According to r2SCAN+rVV10 with HSE06 band edges, the point defect Al_Zn in ordered Cd0.8Zn0.2Se (R3m) has a transition level above valence band (+1/0) of 1.55 eV and a transition level below conduction band (+1/0) of 0.02 eV.
At the DFT-HSE06 level, Cl on O's site in Ag2W2O7 (P-1) (site 2i at 0.17 0.51 0.7) shows a transition level above valence band (+1/0) of 2.13 eV, a transition level below conduction band (+1/0) of 0.73 eV, a transition level above valence band (0/-1) of 2.70 eV and a transition level below conduction band (0/-1) of 0.16 eV.
According to r2SCAN with HSE06 band edges, the point defect V_O in Ca2Al2Sn2O9 (Pbcn) (site 8d at 0.01 0.23 0.93) (remark: further charges may be stable) has a transition level above valence band (+2/0) of 3.15 eV and a transition level below conduction band (+2/0) of 1.69 eV.
According to DFT-HSE06, C on O's site next to P on Si's site in alpha-quartz SiO2 (P3221) has a transition level above valence band (+1/0) of 3.22 eV.
According to r2SCAN with HSE06 band edges, interstitial O in breyite (CaSiO3) (P-1) has a transition level above valence band (-1/-2) of 3.08 eV and a transition level below conduction band (-1/-2) of 3.51 eV.
At the DFT-HSE06 level, the point defect H_i in In6TeO12 (R-3) shows a transition level above valence band (+1/0) of 2.86 eV and a transition level below conduction band (+1/0) of 0.01 eV.
At the r2SCAN with HSE06 band edges level, the point defect V_Al in zincblende aluminium arsenide shows a transition level above valence band (-2/-3) of 1.64 eV and a transition level below conduction band (-2/-3) of 0.46 eV.
According to DFT-HSE06, P on Si's site in Ag2CdSiSe2S2 (C2) has a transition level above valence band (+1/-1) of 1.52 eV and a transition level below conduction band (+1/-1) of 0.20 eV.
At the DFT-HSE06 level, Sn on In's site in In2Se3 (Imm2) (remark: further charges may be stable) shows a transition level above valence band (+1/0) of 1.12 eV and a transition level below conduction band (+1/0) of 0.01 eV.
At the r2SCAN with HSE06 band edges level, N on O's site in BiO2 (C2/c) (site 8f at 0.18 0.44 0.66) (remark: further charges may be stable) shows a transition level above valence band (+3/+1) of 1.57 eV, a transition level below conduction band (+3/+1) of 0.78 eV, a transition level above valence band (+1/-1) of 1.73 eV and a transition level below conduction band (+1/-1) of 0.61 eV.
At the r2SCAN+rVV10 with HSE06 band edges level, the point defect Co_As in SbAsSe3 (Pnma) (remark: further charges may be stable) shows a transition level above valence band (0/-1) of 0.63 eV and a transition level below conduction band (0/-1) of 0.30 eV.
At the DFT-HSE06 level, the point defect Y_i in 2H-YCuO2 shows a transition level above valence band (+3/+2) of 1.73 eV, a transition level below conduction band (+3/+2) of 2.21 eV, a transition level above valence band (+2/+1) of 2.18 eV, a transition level below conduction band (+2/+1) of 1.77 eV, a transition level above valence band (+1/0) of 2.51 eV and a transition level below conduction band (+1/0) of 1.44 eV.
According to DFT-r2SCAN, the point defect Cl_i in non-crystalline SrTiO3 (mean over sites) (remark: the same calculation in HSE06 failed its lab check; a learned potential made the glass) has a transition level above valence band (+1/0) of 0.94 eV, a transition level above valence band (0/-1) of 0.52 eV and a transition level above valence band (+1/-1) of 0.73 eV.
According to r2SCAN with HSE06 band edges, the point defect Sn_As in Sr2Zn2As3 (C2/m) (site 4i at 0.43 0 0.38) has a transition level above valence band (+1/0) of 0.15 eV, a transition level below conduction band (+1/0) of 0.50 eV, a transition level above valence band (0/-1) of 0.54 eV and a transition level below conduction band (0/-1) of 0.12 eV.
According to DFT-HSE06, the point defect Hf_Ta in non-crystalline Ta2O5 (mean over sites) (remark: this method failed its lab check; a learned potential made the glass; the carrier often lies away from the defect) has a transition level above valence band (-1/-2) of 4.70 eV and a transition level below conduction band (-1/-2) of 0.19 eV.
At the r2SCAN+rVV10 with HSE06 band edges level, the point defect V_Sr in Sr2Ge2Se5 (P21/c) (site 4e at 0.01 0.16 0.47) (remark: further charges may be stable) shows a transition level above valence band (0/-2) of 0.45 eV and a transition level below conduction band (0/-2) of 1.70 eV.
According to DFT-HSE06, the point defect Cu_Zn in CuZn2AlS4 (I-42m) has a transition level above valence band (0/-1) of 0.68 eV and a transition level below conduction band (0/-1) of 2.40 eV.
At the r2SCAN with HSE06 band edges level, interstitial Li in LiBeP (P4/nmm) shows a transition level above valence band (+1/0) of 1.75 eV and a transition level below conduction band (+1/0) of 0.02 eV.
According to DFT-HSE06, the point defect V_Zn in ordered Mg0.125Zn0.875O (Cm) (site 2a at 0.09 0 0.67) has a transition level above valence band (+2/+1) of 0.45 eV, a transition level below conduction band (+2/+1) of 2.36 eV, a transition level above valence band (+1/-1) of 0.71 eV, a transition level below conduction band (+1/-1) of 2.10 eV, a transition level above valence band (-1/-2) of 1.30 eV and a transition level below conduction band (-1/-2) of 1.52 eV.
At the DFT-HSE06 level, the point defect C_O in silver metasilicate (P212121) (site 4a at 0.2 0.65 0.71) shows a transition level above valence band (+1/0) of 0.36 eV, a transition level below conduction band (+1/0) of 1.66 eV, a transition level above valence band (0/-1) of 1.56 eV and a transition level below conduction band (0/-1) of 0.46 eV.
According to r2SCAN with HSE06 band edges, Sr on Y's site in Sr2YAg5S6 (C2/m) has a transition level above valence band (0/-1) of 0.06 eV and a transition level below conduction band (0/-1) of 2.23 eV.
At the DFT-HSE06 level, O vacancy in hexagonal La2O3 (P-3m1) shows a transition level above valence band (+2/+1) of 3.69 eV, a transition level below conduction band (+2/+1) of 1.62 eV, a transition level above valence band (+1/0) of 4.14 eV, a transition level below conduction band (+1/0) of 1.16 eV, a transition level above valence band (0/-2) of 5.06 eV and a transition level below conduction band (0/-2) of 0.25 eV.
At the r2SCAN with HSE06 band edges level, the point defect Lu_Nb in tetragonal scheelite lutetium orthoniobate (remark: further charges may be stable) shows a transition level above valence band (+1/-1) of 1.05 eV, a transition level below conduction band (+1/-1) of 4.30 eV, a transition level above valence band (-1/-2) of 1.19 eV and a transition level below conduction band (-1/-2) of 4.16 eV.
According to DD-RSH-CAM, the point defect N_Al in 3C-aluminium nitride has a transition level above valence band (+2/+1) of 2.03 eV, a transition level below conduction band (+2/+1) of 3.53 eV, a transition level above valence band (+1/0) of 2.97 eV, a transition level below conduction band (+1/0) of 2.60 eV, a transition level above valence band (0/-1) of 3.66 eV and a transition level below conduction band (0/-1) of 1.91 eV.
At the r2SCAN with HSE06 band edges level, the point defect V_Sr in calcium ferrite-type strontium indium oxide (remark: further charges may be stable) shows a transition level above valence band (+3/+2) of 0.62 eV, a transition level below conduction band (+3/+2) of 2.84 eV, a transition level above valence band (+2/0) of 0.69 eV, a transition level below conduction band (+2/0) of 2.77 eV, a transition level above valence band (0/-1) of 1.05 eV and a transition level below conduction band (0/-1) of 2.41 eV.
At the r2SCAN with HSE06 band edges level, N on O's site in TiSiO4 (F-43m) shows a transition level above valence band (+1/0) of 1.27 eV, a transition level below conduction band (+1/0) of 4.59 eV, a transition level above valence band (0/-1) of 3.04 eV and a transition level below conduction band (0/-1) of 2.82 eV.
According to r2SCAN with HSE06 band edges, the point defect Li_Ca in ordered CaSe0.2S0.8 (C2/m) (site 4i at 0.4 0 0.6) (remark: further charges may be stable) has a transition level above valence band (0/-1) of 0.56 eV and a transition level below conduction band (0/-1) of 2.67 eV.
According to r2SCAN+rVV10 with HSE06 band edges, the point defect Te_I in Sr4BiI5 (C2/m) (site 4i at 0.33 0 0.15) (remark: further charges may be stable) has a transition level above valence band (0/-1) of 0.47 eV and a transition level below conduction band (0/-1) of 1.51 eV.
According to r2SCAN with HSE06 band edges, the point defect H_i in double perovskite Sr2CaMoO6 (remark: further charges may be stable) has a transition level above valence band (+1/0) of 3.09 eV and a transition level below conduction band (+1/0) of 0.70 eV.
At the DFT-HSE06 level, the point defect Li_Hg in ordered Mg0.5Hg0.5Se (P3m1) shows a transition level above valence band (+1/-1) of 0.25 eV and a transition level below conduction band (+1/-1) of 0.90 eV.
At the r2SCAN+rVV10 with HSE06 band edges level, the point defect Cr_Sc in ScPSe3S (P-1) shows a transition level above valence band (+1/0) of 0.28 eV and a transition level below conduction band (+1/0) of 1.72 eV.
At the r2SCAN with HSE06 band edges level, the point defect V_As in MgGa2SiAs4 (I-42m) shows a transition level above valence band (+1/0) of 0.85 eV, a transition level below conduction band (+1/0) of 0.70 eV, a transition level above valence band (0/-1) of 0.92 eV, a transition level below conduction band (0/-1) of 0.63 eV, a transition level above valence band (-1/-2) of 1.49 eV and a transition level below conduction band (-1/-2) of 0.06 eV.